Computed values

With DFT-r2SCAN, we obtain for Ba2Zn2GeSi [P-6m2] an average volume per atom of 27 A^3/atom.
Calculations on LuMoN3 [Ama2] with PET-OMAD-S (machine-learned potential) yield a lowest zone-center optical phonon frequency (negative if imaginary) of 74.64 1/cm.
Calculations on Pnma PtSi (101) on top of Pm-3m KNiF3 (110) with r2SCAN+rVV10 yield a shortest nearest-neighbour distance across the interface of 2.27 Å and an interfacial dipole of -0.06 eV.
With DFT-r2SCAN, we obtain for Cu6SnWS8 [P-4m2] an avg. Bader charge (Cu) of 0.57 e, an avg. Bader charge (Sn) of 1.54 e, an avg. Bader charge (W) of 1.70 e and an avg. Bader charge (S) of -0.84 e.
With DFT-r2SCAN, we obtain for a (010)-oriented Hg3SSe2 surface [Cc] (film 12.8 angstroms in thickness) a calculated VBM–CBM gap of 0.6 eV.
Calculations on interstitial fluorine (F_{i}) diffusion in LiTaO3 (lithium metatantalate) (rhombohedral, singly negative) with CCSD(T) embedded in RPA+ (remark: this method missed its lab check) yield a 3D migration barrier of 0.57 eV.
With r2SCAN shifted to the HSE06 gap, we obtain for MgAl2GeO6 [C2/c] a RI (long-wavelength limit) of 1.68, an optical permittivity ε_opt of 2.81, an optical constant n at 589 nm of 1.69, a Δn (long-wavelength limit) of 0.059, a birefringence Δn at 589 nm of 0.061 and an Abbe no. of 55.
Calculations on ZrAuSn2 [P4/mmm] with DFT-r2SCAN yield an interband contribution to ε2 at 3 eV of 14 and an interband contribution to ε2 at 5 eV of 9.0.
With PET-MAD-S 1.6 (machine-learned potential), we obtain for Tl3In2Cl2Br3 [Cm] an average volume per atom of 35 A^3/atom.
With r2SCAN+U shifted to the HSE06 gap, we obtain for Na2FeCl2F4 [C2/m] a refractive index along the b axis at 589 nm of 1.57, a 589 nm refractive index for polarization 33° off the c-axis of 1.67 and a RI at 589 nm (vibration direction 51° from a) of 2.04.
Calculations on SrP2 [P21/c] with HSE06 with spin–orbit coupling yield an intrinsic thermopower at 900 K with a scattering rate proportional to the density of states of -532 μV K⁻¹.
Calculations on Na2AgCeBr8 [P-1] with r2SCAN+rVV10 yield a me* at 19° from c of 14 m0 and an electron effective mass at 22° from the a axis of 18 m0.
Calculations on Sn on As's site in CsCdAsSe3 [P21/c] with DFT-HSE06 yield a charge-state transition level (+1/0) referenced to the VBM of 0.85 eV, a charge-state transition level (+1/0) under the CBM of 1.98 eV, a charge-state transition level (0/-1) referenced to the VBM of 1.14 eV and a charge-state transition level (0/-1) under the CBM of 1.69 eV.
With DFT-PBEsol, we obtain for TiCu2 [P63/mmc] a density of states N(E) averaged over approximately EF ± 0.4 eV of 1.045 states/eV per atom, a spin polarisation of the electronic states near the Fermi level of 24.90 %, a VRH shear modulus G of 59.29 GPa, a VRH Young's modulus of 157.1 GPa, an elastic stiffness c11 of 227.7 GPa and an elastic stiffness c12 of 111.7 GPa.
Calculations on a (211)-oriented TiTa3N4 surface [Pm-3m] (terminated by N (out of Ta2N2) over TiTaN2 and, on the other side, terminated by Ta2N (out of Ta2N2) over TiTaN2) with DFT-r2SCAN yield a surface energy averaged over both terminations of 1.87 J/m² and a directionally averaged mean tensile surface stress f of 1.4 N/m.
Calculations on RbScGa2Cl6 [R3] with r2SCAN+rVV10 yield a rubidium electric field gradient (Vzz) of 3.00 ×10²¹ V/m², a rubidium electric field gradient (EFG) asymmetry parameter of 0.00, a magnitude of the Rb quadrupole coupling constant of 9.67 MHz, a frequency of the uppermost Rb NQR line of 4.84 MHz, a scandium electric field gradient (Vzz) of -0.127 ×10²¹ V/m² and a scandium electric field gradient (EFG) asymmetry parameter of 0.00.
With DFT-r2SCAN, we obtain for LaNiPdSnSb [P4/nmm] a real part of the dielectric constant at a wavelength of 633 nm of 2.2 and an imaginary part of the dielectric function at 633 nm of 12.
With r2SCAN+rVV10, we obtain for BaRh4Sb12 [Im-3] an unscreened intraband plasma energy of 2.02 eV, a position of the lowest plasmon resonance of 14.79 eV, a solar absorptance αs (opaque) of 50 %, a light transmittance τv of a 10 nm layer of 15 % and an average interband ε₂ between 800 and 2500 nm of 13.
Calculations on Ga2GeTe [I-42d] (biaxially strained by +2% in the (001) plane) with DFT-PBEsol yield a lowest zone-center optical phonon frequency (negative if imaginary) of 55.18 1/cm.
With PET-OMat-S (machine-learned potential), we obtain for InSnBi [I4mm] an elastic stiffness c44 of 13.11 GPa, a Poisson's ratio (Hill) of 0.435, a longitudinal wave velocity of the polycrystalline aggregate of 2.462 km/s, a speed of sound (shear waves, polycrystal) of 0.832 km/s and a Debye temperature (elastic) of 91.19 K.
Calculations on Ra2YbMoO6 [R-3m] with r2SCAN+U yield a Fermi-level spin polarization of -100 %.
With DFT-r2SCAN, we obtain for Li3Y2PaS6 [C2/m] a total magnetic moment per atom of 0.0 μ_B/atom.
With DFT-r2SCAN, we obtain for V2IrSi2 [P4/mbm] a Fermi-level density of states g(EF) in the presence of SOC of 0.39 per eV per atom and a binding energy per atom relative to free atoms (SOC included) of 5.61 eV per atom.
With DFT-r2SCAN, we obtain for Mg16MnAl12 [R3m] an Al–Al nearest-neighbor distance of 2.65 Å, a nearest-neighbour bond length d(Mg–Al) of 2.87 Å, a nearest-neighbour bond length d(Mg–Mn) of 2.87 Å and a Mg–Mg nearest-neighbor distance of 3.00 Å.
Calculations on Pb3Zr2TiO9 [Cm] with DFT-HSE06 yield a calculated VBM–CBM gap of 3.9 eV.
Calculations on Na2Zn2O3 [P43212] with DFT-r2SCAN yield a frequency of the highest phonon mode of 663 1/cm, a highest Γ-point LO phonon wavenumber of 663 1/cm, a ⟨ωph⟩ of 275 1/cm, a Debye temperature θD from the average phonon frequency of 527 K, a largest phonon DOS gap of 0 1/cm and a ZPVE of 51.1 meV per atom.
With r2SCAN+U, we obtain for CaPuCl6 [R-3] a total magnetic moment per atom of 0.5 μ_B/atom.
Calculations on Ti5Rh4Cu [P4/mmm] with DFT-r2SCAN yield an unscreened intraband plasma energy of 4.29 eV, a smallest principal value of unscreened ħω_p of 1.99 eV, a position of the lowest plasmon resonance of 11.78 eV, a solar absorptance αs (opaque) of 43 %, a light transmittance τv of a 10 nm layer of 38 % and a spectral extent of optical hyperbolicity of 0.00 eV.
Calculations on ordered Hf0.5Zr1.5Au [P4mm] with DFT-r2SCAN yield a Hf 5d electron count per atom (filled states) of 3.0, a hafnium 5d band centre (filled states only, Fermi level at zero) of -2.04 eV, a Zr 4d electron count per atom (filled states) of 3.1, a zirconium 4d band centre (filled states only, Fermi level at zero) of -1.73 eV, an Au 5d electron count per atom (filled states) of 9.5 and a gold 5d band centre (filled states only, Fermi level at zero) of -5.35 eV.
With r2SCAN with HSE06 band edges, we obtain for Cl on O's site in Ca11Al14O32 [C2] (site 4c at 0.22 0.3 0.63) (remark: further charges may be stable) a no-phonon line energy for hole trapping by the defect in charge state -1 of 4.07 eV, a structural relaxation energy after a defect of charge -1 captures a hole of 1.19 eV, an avg. phonon energy (h⁺ capture at q = -1) of 60 meV, a Huang–Rhys factor (lower bound) for hole capture in the -1 charge state of 19.8, a classical barrier ΔEb for non-radiative hole capture in the -1 charge state of 1.73 eV and a free-to-bound emission peak (radiative hole capture, initial q = -1) of 2.88 eV.
Calculations on Ba2SrLaSe4 [P2/m] with r2SCAN+rVV10 yield an elastic constant C46 of 16.4 GPa.
Calculations on Ca3NiAl3Ge2 [P-62m] with DFT-r2SCAN yield a shear modulus μ of 54.0 GPa, an elastic modulus of 129 GPa, a Poisson's ratio of 0.19, a mass per unit volume of 3.77 g cm⁻³, an incompressibility K of 69.8 GPa and an AU of 0.24.